First-principles data

With DFT (r2SCAN), we obtain for Mg4MnS5 (I4/mmm) a calculated density of 2.96 g cm⁻³, a signed distance to the hull of all other phases (positive above) of 11 meV/atom and a cohesive energy of 4.04 eV per atom.

Calculations on guyanaite (chromium oxide hydroxide) (Pmn2_1) with r2SCAN+U yield a calculated density of 4.51 g cm⁻³ and a signed distance to the hull of all other phases (positive above) of -12 meV/atom. Experiment gives CrO(OH) (bracewellite, Pnma) a density of 4.47 g/cm³ (single crystal).